r2SCAN predicts that hexagonal ScAl2B6 (space group P6/mmm) has a conventional cell volume of 80.55 Å³, a number of atoms in the cell of 9 and a volume per atom of 8.950 Å³.
r²SCAN-L gives Tl3AsS4 fangite a volume of the conventional unit cell (32 atoms) of 922.6 Å³.
PBEsol predicts that rhombohedral PdPt3Se8 (space group R-3) has a unit-cell volume (hexagonal axes) of 693.0 Å³ and a number of atoms in the cell of 36.
r2SCAN predicts that cubic Ni2AlO4 (space group Fd-3m) has a volume of the unit cell of 529.8 Å³ and a number of formula units Z of 8.
r²SCAN+rVV10 predicts that monoclinic Rb2LiBiBr6 (space group C2/m) has a cell volume V of 649.4 Å³ and a number of formula units Z of 2.
GFN1-xTB (tight binding) predicts that trigonal GaAl3P2As2 (space group P3m1) has a cell volume of 175.0 Å³, a number of formula units Z of 1 and a volume per atom of 21.87 Å³.
r2SCAN gives monoclinic Sc4Hf3TiIr6 (space group Cm) a unit cell volume of 521.5 Å³ and a number of atoms in the cell of 28.
r2SCAN predicts that orthorhombic niobia (space group Pbam) has a cell volume V of 240.6 Å³ and a number of atoms in the cell of 14.
PBEsol predicts that orthorhombic PbCdSe2 (space group Pmc21) has a volume of the unit cell of 253.7 Å³, a number of atoms in the cell of 8 and a volume per atom of 31.72 Å³.
r2SCAN predicts that hexagonal Y3InN2 (space group P63/mmc) has a volume of the unit cell (Z = 2) of 227.3 Å³.
r2SCAN predicts that tetragonal Cu2InBSe4 (space group I-4) has a unit cell volume (Z = 2) of 329.0 Å³.
HSE06 gives orthorhombic LaZn3 (space group Pmmn) a unit cell volume (8 atoms) of 171.4 Å³.
r²SCAN+U gives rhombohedral Mn2Fe3W(PO4)6 (space group R3) a unit cell volume (hexagonal axes) of 1347 Å³ and a number of formula units Z of 3.
r2SCAN gives orthorhombic Ti3Ir2PdGaAl2 (space group Amm2) a unit cell volume (18 atoms) of 273.8 Å³.
PBEsol gives tetragonal SnGe2SiTe8 (space group P-4) a volume of the unit cell of 399.4 Å³ and a number of formula units Z of 1.
LAK predicts that hexagonal LiBeSb (space group P63mc) has a cell volume V (6 atoms) of 104.7 Å³.